Computed values

formula & symmetry & system & functional & remark & result \\
\hline
La$_3$ThPa$_2$N$_6$ & C2/m & - & DFT (r2SCAN) & - & states at the Fermi level per eV per atom of its element (N 2p) 0.025 \\
CsCl-type CaPd & Pm-3m & - & hybrid DFT (HSE06) & doubtful: it includes the strain energy of another functional's geometry & formation energy -0.75 eV per atom \\
In$_7$N$_3$As$_3$Sb & Imm2 & -2.4% uniaxial deformation along [001], cell otherwise fixed & DFT (r2SCAN) & - & lowest optical phonon at the zone centre (negative if imaginary) 25.83 cm⁻¹ \\
PdPt3Ga & Cmcm & - & DFT (r2SCAN) & - & mean Bader charge (Pd) -0.03 e; mean Bader charge (Pt) -0.30 e; mean Bader charge (Ga) 0.93 e \\